Simulation summary

| Compound | Space group | System | Method | Result |
|---|---|---|---|---|
| HfCo2Ir | P4/mmm | - | r2SCAN | Hf quadrupolar asymmetry parameter ηQ 0.00; EFG tensor eigenvalue Vzz for Co 3.72 ×10²¹ V/m²; Co quadrupolar asymmetry parameter ηQ 0.01 |
| (H3O)I·2H2O | Cc, #9 | - | r2SCAN+rVV10 | average volume of oxygen atoms by Bader partitioning 17.6 Å^3; average volume of hydrogen atoms by Bader partitioning 2.0 Å^3; average volume of iodine atoms by Bader partitioning 50.0 Å^3 |
| Hf5Cd | P4/mmm | - | HSE06 | lowest optical-branch frequency at the BZ center (negative for an imaginary mode) 59.29 cm-1 |
| SnCu2SbBi2 | Cm, #8 | in the SnAu2SbBi2 lattice | BEEF-vdW | electronic DOS in a window of about ±0.2 eV centered on the Fermi energy 0.431 states/eV per atom |